First-principles data

tetragonal Sc5Co4Ni (space group #123) by r²SCAN => formation energy from the elements -0.34 eV/atom
orthorhombic MgP2 (space group #64), p-type carriers by r2SCAN + SOC (remark: The undoped crystal's own electrons and holes change the coefficient by 10 μV/K or more up to 10¹⁸ per cm³ at 900 K, and the second set's often at heavier doping and lower temperature too. Those values hang on the gap, and on giving electrons and holes the same relaxation time. r2SCAN usually makes a gap too narrow. HSE06 gives these bands a gap of 1.30 eV) => (S²σ/τ)_max at T = 300 K 5.3 ×10¹⁰ W/(m K² s)